Formula	Symmetry	Case	Theory	Remark	Result
tetragonal cerium disilicide	I4<sub>1</sub>/amd	no spin	r²SCAN	-	K<sub>0</sub> 98 GPa
rhombohedral Fe<sub>17</sub>H<sub>3</sub>Sm<sub>2</sub>	R-3m	-	r²SCAN	-	ħω_p 2.90 eV; RMS Fermi velocity 2.80 ×10⁵ m/s; ρ<sub>0</sub> × λ 20.9 ×10⁻¹⁶ Ω m²; ω<sub>p</sub>,min 2.74 eV; maximum Drude plasma frequency 3.20 eV; ρ<sub>0λ</sub> along the best axis 16.5 ×10⁻¹⁶ Ω m²
monoclinic Ba<sub>3</sub>Ge<sub>4</sub>In<sub>2</sub>	C2/m	-	r²SCAN	-	calculated band gap 0.00 eV
MoV2C2	R-3m	on the lattice of TiV2C2	r²SCAN	-	average nearest-neighbour interatomic distance 2.026 Å; Mo-site bond length averaged over the 6 nearest neighbours 2.181 Å
rhombohedral FeF<sub>3</sub>·9H<sub>2</sub>O	R3	-	r²SCAN+U+rVV10	-	calculated lowest direct bandgap 3.87 eV
cubic AuCu<sub>3</sub>Sb<sub>4</sub>Sn<sub>4</sub>	P-43m	-	LDA (VWN)	doubtful: it includes the strain energy of another functional's geometry	ΔE<sub>mix</sub> vs. F-43m AuSnSb and F-43m CuSnSb 9.424 meV per atom
hexagonal NiZn<sub>3</sub>Zr<sub>2</sub>	P6<sub>3</sub>/mmc	(10-10) slab, 13.2 Å film	HSE	-	density of states within about 0.2 eV of the Fermi energy 0.677 states/eV per atom
Ti3V2O9	C2/c	at 600 K	r²SCAN+U	-	lattice thermal conductivity κ<sub>L</sub> of an individual 100 nm crystallite along the a axis 3.1 W/mK; single-grain lattice thermal conductivity κ<sub>l</sub> (b axis, 100 nm grain) 3.2 W/mK; grain-interior phonon thermal conductivity parallel to c at 100 nm grain size 3.3 W/mK
orthorhombic I<sub>4</sub>Li<sub>2</sub>Mg	Cmmm	on the lattice of Li2CdI4	HSE06+BSE	-	RI at 589 nm (incl. excitons) 2.176
Pd2OF3	Pm	-	r²SCAN	-	single-crystal elastic constant C44 29.5 GPa; single-crystal elastic constant C55 80.2 GPa; single-crystal elastic constant C66 18.2 GPa; single-crystal elastic constant C15 -4.3 GPa; single-crystal elastic constant C25 1.5 GPa; single-crystal elastic constant C35 6.7 GPa
BaIn2Se2S2	Cccm	at 600 K	r²SCAN+rVV10	-	median mean free path of heat-carrying phonons 23 nm; median v<sub>g</sub> of heat-carrying phonons 1.7 km/s; median relaxation time τ of the heat carriers 13 ps
Hf2Mn4Ga3C3	C2/c	-	r²SCAN	-	DOS at the Fermi level 0.37 per eV per atom
Co<sub>2</sub>MnSi(111) (Fm-3m) on top of RhSi(100) (P2<sub>1</sub>3), fit 3	-	-	r²SCAN+rVV10	-	work of separation per unit area 4.23 J m⁻²; shortest interatomic distance across the interface 2.16 Å; Φ(Co<sub>2</sub>MnSi) − Φ(RhSi) -0.755 eV
monoclinic C<sub>16</sub>H<sub>14</sub>CaO<sub>8</sub>	C2/c	-	r²SCAN+rVV10 shifted to the HSE06 gap	-	absorption threshold for vertical transitions at α = 1 μm⁻¹ 4.17 eV; calculated blueshift of the absorption onset from the bandgap 0.07 eV; absorption threshold for vertical transitions at α = 10 μm⁻¹ 4.25 eV; direct contribution to the absorption coefficient at 589 nm 0.00 per μm; ideal PCE at 0.5 μm absorber thickness (direct transitions only) 0.0 %
GaAl2As3	P3m1	+0.8% biaxial strain in the (11-20) plane	HSE	-	calculated band gap 1.87 eV
monoclinic CCuF<sub>6</sub>	P2<sub>1</sub>	-	r²SCAN+rVV10	-	maximum on-site magnetic moment 0.74 Bohr magnetons; magnetisation μ<sub>0M</sub> 0.00 T; energy by which FM order is favored over the best competing order -7 meV per magnetic atom